Compound & Space group & Functional & Result \\
\hline
TiRhSn & P$\bar{6}$2m, No. 189 & DFT-r2SCAN & electrons per atom (filled shells, Sn 5p) 2.9; band centre from the Fermi level (filled shells, Sn 5p) -3.98 eV \\
Y2Pt6ZnB & R-3m & DFT-r2SCAN & electrons per atom (filled shells, B 2p) 2.7; band centre from the Fermi level (filled shells, B 2p) -5.29 eV \\
NiMn3Am4O12 & P-1 & r2SCAN+U & electrons per atom (filled shells, Am 5f) 6.2; band centre from the Fermi level (filled shells, Am 5f) -0.94 eV; electrons per atom (filled shells, O 2p) 4.9; band centre from the Fermi level (filled shells, O 2p) -4.32 eV \\
K3Sc2NpTe6 & C2/m & r2SCAN+rVV10 & electrons per atom (filled shells, K 3p) 6.0; band centre from the valence band top (filled shells, K 3p) -14.36 eV; electrons per atom (filled shells, Sc 3d) 1.6; band centre from the valence band top (filled shells, Sc 3d) -2.29 eV; electrons per atom (filled shells, Np 6d) 2.0; electrons per atom (filled shells, Np 5f) 4.2 \\
Sr$_{2}$Cu$_{6}$Ge$_{2}$P$_{3}$ & I4/mmm, No. 139 & DFT-r2SCAN & electrons per atom (filled shells, P 3p) 4.3; band centre from the Fermi level (filled shells, P 3p) -4.07 eV \\
Sc$_{4}$BBr$_{5}$ & C2/m, No. 12 & DFT-r2SCAN & electrons per atom (filled shells, Sc 3d) 1.7; band centre from the Fermi level (filled shells, Sc 3d) -2.60 eV; electrons per atom (filled shells, B 2p) 2.9; band centre from the Fermi level (filled shells, B 2p) -1.81 eV; electrons per atom (filled shells, Br 4p) 5.4; band centre from the Fermi level (filled shells, Br 4p) -5.42 eV \\
K2Mg2TeO6 & C2/m & DFT-r2SCAN & electrons per atom (filled shells, K 3p) 6.0; band centre from the valence band top (filled shells, K 3p) -11.96 eV; electrons per atom (filled shells, Te 5s) 0.7; band centre from the valence band top (filled shells, Te 5s) -8.55 eV; electrons per atom (filled shells, Te 5p) 1.3; band centre from the valence band top (filled shells, Te 5p) -4.58 eV \\
Y$_{3}$Zn$_{2}$Al$_{4}$ & C2/m, No. 12 & DFT-r2SCAN & electrons per atom (filled shells, Y 4d) 2.4; band centre from the Fermi level (filled shells, Y 4d) -1.92 eV; electrons per atom (filled shells, Zn 3d) 9.9; band centre from the Fermi level (filled shells, Zn 3d) -7.40 eV; electrons per atom (filled shells, Al 3p) 2.5; band centre from the Fermi level (filled shells, Al 3p) -2.42 eV \\